compound; symmetry; system; theory; remark; result
Ni₃O₄; Fd-3m; neutral v_O defect; DFT (r2SCAN); -; change of the net moment by a vacancy 0.00 μB
GaAuCu₂Se₄; I-42m; biaxially strained by +1% in the (100) plane; DFT (r2SCAN); doubtful: the average over energy may be far from the value at the Fermi level itself, and can even change the other way; density of states within about 0.2 eV of the Fermi level 0.617 states/eV per atom
Te2Se; P63mc; -; r2SCAN+D3(BJ); -; lowest optical phonon at the zone centre (negative if imaginary) 20.09 cm⁻¹
CuAsO3; R-3; -; HSE06 + SOC; -; "undoped conductivity over relaxation time (600 K) 0.011 ×10¹⁸ per Ω m s; undoped conductivity over relaxation time (900 K) 0.24 ×10¹⁸ per Ω m s"